Calculated properties

[HSE06 hybrid DFT] ZnSnAs0.5Sb1.5 (space group I-42d), random alloy: theoretical band gap with spin-orbit coupling = 0.25 eV, theoretical gap bowing = 1.05 eV
[r2SCAN meta-GGA] intermetallic Ca2PdPt4Sn3 (space group P-4m2): theoretical band gap with spin-orbit coupling = 0.00 eV
[r2SCAN meta-GGA] PdAu2Sn3 (space group R-3c): theoretical band gap with spin-orbit coupling = 0.00 eV
[HSE06 hybrid DFT] europium aluminum sulfide (EuAl2S4) (space group Fddd): theoretical band gap with spin-orbit coupling = 2.66 eV
[HSE06 hybrid DFT] lithium indium antimonide (Li3InSb2) (space group Ibam): theoretical band gap with spin-orbit coupling = 0.00 eV
[r2SCAN meta-GGA] intermetallic Au5ZnSn (space group P4/mmm): theoretical band gap with spin-orbit coupling = 0.00 eV
[HSE06 hybrid DFT] intermetallic Mg2Bi (space group P4/nmm): theoretical band gap with spin-orbit coupling = 0.00 eV
[r2SCAN+rVV10] IrBr2Cl2 (space group P2/m): theoretical band gap with spin-orbit coupling = 0.00 eV
[r2SCAN+rVV10] iron palladium telluride (FePd2Te6) (space group C2/m): theoretical band gap with spin-orbit coupling = 0.00 eV
[r2SCAN meta-GGA] HfTaCo2Ir2Zn2 (space group P-4m2): theoretical band gap with spin-orbit coupling = 0.00 eV
[r2SCAN+rVV10] intermetallic Ca2LaBi5 (space group I4/mmm): theoretical band gap with spin-orbit coupling = 0.00 eV
[r2SCAN meta-GGA] iron telluride (Fe3Te4) (space group R-3): theoretical band gap with spin-orbit coupling = 0.00 eV
[HSE06 hybrid DFT] sodium actinium copper antimonide (NaAcCu2Sb2) (space group P-3m1): theoretical band gap with spin-orbit coupling = 0.00 eV
[HSE06 hybrid DFT] Ca1.5Sr0.5SiO4 (space group P21/c), random alloy: theoretical band gap with spin-orbit coupling = 6.49 eV, theoretical gap bowing = 0.47 eV
[r2SCAN meta-GGA] WFe5Al2 (space group I4/mmm): theoretical band gap with spin-orbit coupling = 0.00 eV
[r2SCAN meta-GGA] intermetallic HfCu4Ag (space group F-43m): theoretical band gap with spin-orbit coupling = 0.00 eV
[HSE06 hybrid DFT] Dy9Y6H4O15F11 (space group Cm) (remark: 4f levels left out): theoretical band gap with spin-orbit coupling = 5.58 eV
[r2SCANh] Ba8Pt8MoTe7O48 (space group P312): theoretical band gap with spin-orbit coupling = 2.62 eV, density = 6.64 g/cm³, energy above competing phases = 19 meV/atom
[r2SCAN meta-GGA] D024 HfPd3 (space group P63/mmc): theoretical band gap with spin-orbit coupling = 0.00 eV
[r2SCAN+rVV10] AuGeTe4 (space group C2/m): theoretical band gap with spin-orbit coupling = 0.00 eV
[r2SCAN meta-GGA] intermetallic CaYPt (space group P-62m): theoretical band gap with spin-orbit coupling = 0.00 eV
[r2SCAN meta-GGA] scandium hafnium indium nitride (ScHf2InN) (space group P4/mmm): theoretical band gap with spin-orbit coupling = 0.00 eV
[HSE06 hybrid DFT] Bi3Se3S (space group P21/m): theoretical band gap with spin-orbit coupling = 0.00 eV
[HSE06 hybrid DFT] PtZr6N4 (space group Cmcm): theoretical band gap with spin-orbit coupling = 0.00 eV